r2SCAN meta-GGA predicts that rhombohedral lithium magnesium nitride in R-3m has a magnetic moment of 0.00 μB/formula unit. r2SCAN meta-GGA predicts that NaMg2Zr2TaN6 in Fddd has a magnetic moment of 0.00 μB/formula unit. r2SCAN meta-GGA predicts that CaRh2B2N in I4/mmm has a magnetic moment of 0.00 μB/formula unit. r²SCAN+rVV10 gives monoclinic SiSb4 in P2_1/m a magnetic moment of 0.00 μB/formula unit.